Calculated properties

Compound & Symmetry & Method & Result \\
\hline
Si2GeC & P-4m2 & PBE & unit cell volume 61.73 Å³; number of atoms in the cell 4 \\
tetragonal Y₂SbTe & P4/mmm & r2SCAN & unit cell volume 118.2 Å³; number of formula units Z 1 \\
tetragonal PuPd₂Si₂ & I4/mmm & PBEsol & unit cell volume (Z = 2) 165.8 Å³ \\
monoclinic W₅Cu & C2/m & HSE06 & unit cell volume (Z = 2) 185.9 Å³ \\
orthorhombic BaIn₂Se₂Te₂ & Cccm & r2SCAN & unit cell volume (Z = 4) 1004 Å³ \\
SnZnSe2 & R3m & LDA & unit cell volume (hexagonal axes, 12 atoms) 305.0 Å³ \\
spinel CoCr2O4 & Fd-3m & PBE+U & unit cell volume (56 atoms) 607.0 Å³; volume per atom 10.84 Å³ \\
tetragonal Mg₂CdZn₂S₅ & I-4m2 & r2SCAN & unit cell volume 436.8 Å³; number of formula units Z 2; volume per atom 21.84 Å³ \\